Computed values

Task: estimate the r²SCAN result for tetragonal BaCaGe (P4/nmm).
Answer: average frequency weighted by the Ba partial VDOS 65 cm^-1, average frequency weighted by the Ca partial VDOS 168 cm^-1 and average frequency weighted by the Ge partial VDOS 113 cm^-1

Q: What does r²SCAN+U give for orthorhombic CuNi₃O₄ (Cmmm)?
A: The average frequency weighted by the Cu partial VDOS is 207 cm^-1, the average frequency weighted by the Ni partial VDOS is 226 cm^-1 and the average frequency weighted by the O partial VDOS is 406 cm^-1.

Q: What does r²SCAN+U give for monoclinic HfVO₄ (P2/c)?
A: The average frequency weighted by the Hf partial VDOS is 152 cm^-1, the average frequency weighted by the V partial VDOS is 329 cm^-1 and the average frequency weighted by the O partial VDOS is 473 cm^-1.

Q: What does r²SCAN+rVV10 give for monoclinic BaAsSe₃ (P2₁/c)?
A: The average frequency weighted by the Ba partial VDOS is 78 cm^-1, the average frequency weighted by the As partial VDOS is 217 cm^-1 and the average frequency weighted by the Se partial VDOS is 124 cm^-1.

Task: estimate the r²SCAN+U result for fresnoite-type Rb₂V₃O₈.
Answer: average frequency weighted by the Rb partial VDOS 73 cm^-1, average frequency weighted by the V partial VDOS 391 cm^-1 and average frequency weighted by the O partial VDOS 422 cm^-1

Task: estimate the r²SCAN result for tetragonal ZnBeS₂ (I4̄2d).
Answer: average frequency weighted by the Zn partial VDOS 156 cm^-1, average frequency weighted by the Be partial VDOS 486 cm^-1 and average frequency weighted by the S partial VDOS 288 cm^-1

Task: estimate the r²SCAN+rVV10 result for Rb2AgNbSe4 (Fddd).
Answer: average frequency weighted by the Rb partial VDOS 66 cm^-1, average frequency weighted by the Ag partial VDOS 88 cm^-1, average frequency weighted by the Nb partial VDOS 225 cm^-1 and average frequency weighted by the Se partial VDOS 133 cm^-1

Q: What does r²SCAN give for YWN3 (C2/c)?
A: The average frequency weighted by the Y partial VDOS is 170 cm^-1, the average frequency weighted by the W partial VDOS is 201 cm^-1 and the average frequency weighted by the N partial VDOS is 531 cm^-1.

Task: estimate the r²SCAN result for tetragonal AgCuHgSiSe₄ (I4̄).
Answer: mean phonon frequency 149 cm^-1, Debye temperature ΘD based on the mean phonon frequency ⟨ω⟩ 286 K, maximum phonon gap 156 cm^-1, zero-point energy correction 27.7 meV/atom and specific heat at constant volume at 298 K 0.262 J/g·K

Q: What does r²SCAN give for trigonal Sr₄Ta₂O₉ (P3̄c1)?
A: The average frequency weighted by the Sr partial VDOS is 146 cm^-1, the average frequency weighted by the Ta partial VDOS is 175 cm^-1 and the average frequency weighted by the O partial VDOS is 416 cm^-1.

Q: What does r²SCAN give for triclinic CaBiO(PO₄) (P1̄)?
A: The average frequency weighted by the Ca partial VDOS is 205 cm^-1, the average frequency weighted by the Bi partial VDOS is 112 cm^-1, the average frequency weighted by the P partial VDOS is 635 cm^-1 and the average frequency weighted by the O partial VDOS is 467 cm^-1.

Task: estimate the r²SCAN result for monoclinic FeRuP₄ (P2/m).
Answer: average frequency weighted by the Fe partial VDOS 292 cm^-1, average frequency weighted by the Ru partial VDOS 232 cm^-1 and average frequency weighted by the P partial VDOS 349 cm^-1

Q: What does r²SCAN give for Al3Sn(BO3)4 (R32)?
A: The mean phonon frequency is 573 cm^-1, the Debye temperature ΘD based on the mean phonon frequency ⟨ω⟩ is 1099 K, the maximum phonon gap is 203 cm^-1, the zero-point energy correction is 106.5 meV/atom and the specific heat at constant volume at 298 K is 0.679 J/g·K.

Task: estimate the r²SCAN+U result for tetragonal Ba₂GaMoO₆ (I4/mmm).
Answer: average frequency weighted by the Ba partial VDOS 121 cm^-1, average frequency weighted by the Ga partial VDOS 203 cm^-1, average frequency weighted by the Mo partial VDOS 258 cm^-1 and average frequency weighted by the O partial VDOS 386 cm^-1

Task: estimate the r²SCAN result for hexagonal ScMn₆Ge₆ (P6/mmm).
Answer: average frequency weighted by the Sc partial VDOS 199 cm^-1, average frequency weighted by the Mn partial VDOS 234 cm^-1 and average frequency weighted by the Ge partial VDOS 169 cm^-1

Task: estimate the r²SCAN+rVV10 result for orthorhombic LiSCN (Pnma).
Answer: average frequency weighted by the Li partial VDOS 270 cm^-1, average frequency weighted by the C partial VDOS 757 cm^-1, average frequency weighted by the N partial VDOS 545 cm^-1 and average frequency weighted by the S partial VDOS 243 cm^-1

Task: estimate the r²SCAN result for CuAlTiS4 (Imma).
Answer: mean phonon frequency 234 cm^-1, Debye temperature ΘD based on the mean phonon frequency ⟨ω⟩ 448 K, maximum phonon gap 0 cm^-1, zero-point energy correction 43.4 meV/atom and specific heat at constant volume at 298 K 0.581 J/g·K

Task: estimate the r²SCAN result for cubic Zn₄OS₃ (P4̄3m).
Answer: average frequency weighted by the Zn partial VDOS 155 cm^-1, average frequency weighted by the O partial VDOS 389 cm^-1 and average frequency weighted by the S partial VDOS 282 cm^-1

Q: What does r²SCAN+U give for Li2UBr6 (C2/m)?
A: The average frequency weighted by the Li partial VDOS is 198 cm^-1, the average frequency weighted by the U partial VDOS is 98 cm^-1 and the average frequency weighted by the Br partial VDOS is 91 cm^-1.

Q: What does r²SCAN+U give for NiGeSbO6 (P-31c)?
A: The average frequency weighted by the Ni partial VDOS is 200 cm^-1, the average frequency weighted by the Ge partial VDOS is 254 cm^-1, the average frequency weighted by the Sb partial VDOS is 216 cm^-1 and the average frequency weighted by the O partial VDOS is 466 cm^-1.

Task: estimate the r²SCAN result for monoclinic DySCl (P2₁/c).
Answer: average frequency weighted by the Dy partial VDOS 109 cm^-1, average frequency weighted by the S partial VDOS 248 cm^-1 and average frequency weighted by the Cl partial VDOS 162 cm^-1

Q: What does r²SCAN give for T′-Pr₂CuO₄ (I4/mmm)?
A: The average frequency weighted by the Pr partial VDOS is 148 cm^-1, the average frequency weighted by the Cu partial VDOS is 200 cm^-1 and the average frequency weighted by the O partial VDOS is 375 cm^-1.

Task: estimate the r²SCAN result for BaCaSi (P4/nmm).
Answer: mean phonon frequency 140 cm^-1, Debye temperature ΘD based on the mean phonon frequency ⟨ω⟩ 269 K, maximum phonon gap 0 cm^-1, zero-point energy correction 26.1 meV/atom and specific heat at constant volume at 298 K 0.348 J/g·K

Task: estimate the r²SCAN+U result for FeAlO3 (Pna21).
Answer: average frequency weighted by the Fe partial VDOS 258 cm^-1, average frequency weighted by the Al partial VDOS 438 cm^-1 and average frequency weighted by the O partial VDOS 485 cm^-1

Q: What does r²SCAN give for tetragonal CuGa₅S₈ (P4̄2m)?
A: The average frequency weighted by the Cu partial VDOS is 117 cm^-1, the average frequency weighted by the Ga partial VDOS is 180 cm^-1 and the average frequency weighted by the S partial VDOS is 269 cm^-1.

Q: What does r²SCAN give for trigonal LiRhS₂ (P3̄m1)?
A: The average frequency weighted by the Li partial VDOS is 244 cm^-1, the average frequency weighted by the Rh partial VDOS is 193 cm^-1 and the average frequency weighted by the S partial VDOS is 276 cm^-1.

Q: What does r²SCAN give for tetragonal La₄YN₅ (I4)?
A: The mean phonon frequency is 225 cm^-1, the Debye temperature ΘD based on the mean phonon frequency ⟨ω⟩ is 431 K, the zero-point energy correction is 41.8 meV/atom and the specific heat at constant volume at 298 K is 0.310 J/g·K.

Q: What does r²SCAN give for rhombohedral Ca₃RhO₆ (R3̄)?
A: The average frequency weighted by the Ca partial VDOS is 227 cm^-1, the average frequency weighted by the Rh partial VDOS is 263 cm^-1 and the average frequency weighted by the O partial VDOS is 401 cm^-1.

Task: estimate the r²SCAN+rVV10 result for orthorhombic Ca₃BiP (Pnma).
Answer: average frequency weighted by the Ca partial VDOS 157 cm^-1, average frequency weighted by the Bi partial VDOS 61 cm^-1 and average frequency weighted by the P partial VDOS 245 cm^-1

Task: estimate the r²SCAN+U result for rhombohedral MgNi₄O₈ (R3̄m).
Answer: average frequency weighted by the Mg partial VDOS 315 cm^-1, average frequency weighted by the Ni partial VDOS 342 cm^-1 and average frequency weighted by the O partial VDOS 508 cm^-1

Task: estimate the r²SCAN result for 2H-AgAlO₂.
Answer: average frequency weighted by the Ag partial VDOS 139 cm^-1, average frequency weighted by the Al partial VDOS 416 cm^-1 and average frequency weighted by the O partial VDOS 504 cm^-1

Task: estimate the r²SCAN result for orthorhombic Ba₃Sr₄O₇ (Immm).
Answer: average frequency weighted by the Ba partial VDOS 106 cm^-1, average frequency weighted by the Sr partial VDOS 129 cm^-1 and average frequency weighted by the O partial VDOS 262 cm^-1